Simulation summary

formula  space group  case  functional  remark  result
Hf5In  P-62m  -  r2SCAN  -  atomic volume 22.1 Å3/atom
MnInF3  Pm-3m  -  r2SCAN+U  has imaginary modes  most negative phonon frequency -61 cm^-1; high-frequency edge of the phonon DOS 477 cm^-1; frequency of the highest longitudinal optical (LO) mode at the Γ point 433 cm^-1
Au8ZnAl2  P-1, no. 2  -  PET-OMAD-S (machine-learned potential)  without LO-TO splitting  top zone-centre optical mode 298 cm^-1
FeGeF6  P-1, no. 2  for T = 300 K  r2SCAN+U  -  median mean free path of heat carriers 14 nm; median group speed of heat-conducting phonon modes 2.7 km s⁻¹; median phonon lifetime (heat-carrying modes) 5.0 ps
Na2MgZrSe4  P2/m, no. 10  -  r2SCAN  -  E_hull 10 meV atom⁻¹; E_coh 3.98 eV per atom; D_calc 4.30 g/cm3
Nb2MoTe4Se2  R3m, no. 160  -  r2SCAN+rVV10  -  N(E_F) including spin-orbit coupling 0.36 per eV per atom
CrSn3Br2Cl6  C2/m  -  r2SCAN+U+rVV10  -  average electron effective mass 1.60 mₑ
ScMg2Au3  P4/mmm, no. 123  -  r2SCAN  metallic, and in good metals electrons carry most of the heat  Pugh's ratio B/G 2.56; v_l 3.72 km s⁻¹; shear wave velocity 1.88 km s⁻¹; v_m 2.11 km s⁻¹; Debye temperature 239 K; lower limit of lattice thermal conductivity 0.60 W m⁻¹ K⁻¹
GaAl2N3  Cc  Fe on Ga's site  r2SCAN with HSE06 band edges  -  number of unpaired electrons in the +2 charge state 3; number of unpaired electrons in the +1 charge state 4; number of unpaired electrons in the 0 charge state 5; number of unpaired electrons in the -1 charge state 4
CaMg2As2  P-3m1, no. 164  -  AFQMC on cohesion (against r2SCAN)  -  auxiliary-field quantum Monte Carlo correction to the cohesive energy -0.11 eV per atom
Sn4SSe3  R-3m  -3.6% uniaxial strain along [1-100]  LDA  -  strain energy E_s 5.988 meV atom⁻¹; uniaxial stress (+ tensile, − compressive) -2.082 GPa
Cs2CaGeCl6  Fm-3m, no. 225  -  r2SCAN+rVV10  -  E_hull 30 meV atom⁻¹; E_coh 3.69 eV per atom; D_calc 3.26 g/cm3